Simulation summary

CsNbTaTe4 (space group Pmm2) by vdW-DF3-opt2 → formation energy per atom -0.55 eV atom⁻¹
AsLiMn (space group P4/nmm), (100) surface plane, 7.6 Å film by DFT (PBE) (remark: not the ground state) → net magnetization 0.80 μB per atom
GeHf2O6 (space group P4_2/mnm) by DFT (PBE) → computed minimum direct band gap 2.52 eV
LiNi3O4 (space group I4/mmm) by DFT (r2SCAN) → density 5.97 g/cm^3, formation energy ΔE_cp relative to the most competing phases 33 meV per atom, cohesive energy 4.69 eV atom⁻¹, electronic density of states at the Fermi level N(E_F) 0.14 per eV per atom
magnesium dibromide (space group C2/m) by PBE+D3(BJ) → ε_s 6.2
AsPSe3 (space group P3), gap: HSE06, wavelength: 589, thickness: 50 by r2SCAN with independent particles and HSE06's gap, at long wavelengths → static refractive index in the independent-particle approximation 3.22, Δn(ω→0) in the IPA 0.308
Ni(ClO2)(SeO4) (space group P-1) by r2SCAN+U → mean atomic volume 14.3 Å3/atom
ordered RbI0.25Cl0.75 (space group Pm-3m) by SCAN (remark: doubtful: it includes the strain energy of another functional's geometry) → formation energy per atom -2.08 eV atom⁻¹
platinum disulphide (space group P-3m1) by DFT (r2SCAN) → electron band mass 0.32 m₀
YNiBN (space group P4/nmm) by DFT (r2SCAN) → formation energy per atom -1.21 eV atom⁻¹
GeHfRu (space group P-62m) by DFT (PBE) → formation energy per atom -0.72 eV atom⁻¹
HfO2: monoclinic HfO2 with 1 Mg and 1 O added, in charge state +2, structure 3c5993 by PBEsol → energy relative to the initial configuration 1.39 eV
As2NiO6 (space group P-31m) by r2SCAN linear response → magnon bandwidth from linear-response theory 11 meV, linear-response Curie–Weiss temperature Θ_CW -40 K, spin-wave velocity v_sw from linear-response theory 7.1 km/s
Ti2AlC MAX phase (space group P63/mmc) by DFT (PBEsol) → ρ_ab (phonon-limited, 300 K) 8.473 micro-ohm cm, c-axis electron-phonon resistivity at 300 K 33.36 micro-ohm cm, electron-phonon coupling strength λ 0.153, mean free path of electrons at 300 K 15.83 nm [expt.: resistivity 22.6 μΩ cm (298 K, electrical conductivity)]
SSb2Te2 (space group R3m), freestanding sheet, 2 layers by PET-OMAD-S+D3(BJ) (machine-learned potential) → cleavage energy E_cl 0.81 J/m2
AuIrMg2 (space group Fm-3m) by DFT (r2SCAN) → density 11.50 g/cm^3, cohesive energy 3.94 eV atom⁻¹, electronic density of states at the Fermi level N(E_F) 0.36 per eV per atom
CNTh (space group C2/m), -2% biaxial strain in the (100) plane by DFT (PBEsol) → ε_s 19.6
Ba3BiLi3Sn2 (space group P-6m2), no spin by DFT (r2SCAN) → compression modulus 27 GPa
orthorhombic bismuth trisulfide by DFT (PBE) → density 6.41 g/cm^3, formation energy ΔE_cp relative to the most competing phases -72 meV per atom, cohesive energy 3.21 eV atom⁻¹ [expt.: density 6.78 g/cm³ (bismuthinite, natural mineral), cohesive energy 1393.7 kJ/mol, or 2.8889 eV per atom (298 K, enthalpy of atomisation at 298.15 K)]
cubic tripotassium bismuthide by hybrid DFT (HSE06) → computed minimum direct band gap 0.78 eV
zinc monoxide, +1.2% biaxial strain in the (0001) plane by DFT (PBEsol) → reciprocal of the direction-averaged inverse hole effective mass 0.405 m₀, arithmetic mean of the Voigt and Reuss shear moduli 40.39 GPa, VRH Young's modulus 110.5 GPa, elastic stiffness constant C11 200.2 GPa, elastic stiffness constant C12 120.3 GPa [expt.: unstrained ZnO (P63mc): shear modulus 44.2 GPa, Young's modulus 125 GPa (polycrystal, 298 K), C11 207 GPa (300 K); unstrained ZnO (wurtzite, P63mc): hole mass 0.59 m_e, C12 121 GPa]
BaPbRh2 (space group R-3m) by DFT (r2SCAN) → mean atomic volume 22.3 Å3/atom
cadmium dolomite (C2CdMgO6) by AFQMC on cohesion (with the RPA's size correction) → AFQMC cohesive energy 5.31 eV atom⁻¹, correlation fraction of the cohesive energy (E_coh^corr/E_coh) 35 %
Cl2Cs2I2Sn (space group I4/mmm) by hybrid DFT (HSE06) → computed band gap 2.18 eV [expt.: optical gap 2.62 eV (powder, diffuse reflectance)]
Re2TaTi (space group P4mm) by DFT (PBEsol) → mean atomic volume 15.4 Å3/atom
calcium tantalum oxynitride (space group Cc) by hybrid DFT (HSE06) → mean atomic volume 12.5 Å3/atom
hexagonal niobium diboride, +0.5% uniaxial strain along [0001] by DFT (PBEsol) (remark: without LO-TO splitting) → highest-frequency Γ mode without LO–TO splitting 820 cm^-1
Ag3Bi2Sr (space group P-3m1) by DFT (r2SCAN) → mean atomic volume 26.3 Å3/atom
cobalt(III) oxyhydroxide (space group Pmn2_1), no spin by DFT (r2SCAN) → shear modulus 152 GPa, Young's modulus 372 GPa
Ac2BaO4 (space group I-42d) by DFT (r2SCAN) → density 8.84 g/cm^3, cohesive energy 6.20 eV atom⁻¹
CuSe4Zr4 (space group P-43m) by DFT (PBE) → density 6.76 g/cm^3, formation energy ΔE_cp relative to the most competing phases 450 meV per atom, cohesive energy 5.08 eV atom⁻¹, electronic density of states at the Fermi level N(E_F) 0.58 per eV per atom
BaTlZn (space group P6_3/mmc) by DFT (r2SCAN) → mean atomic volume 32.2 Å3/atom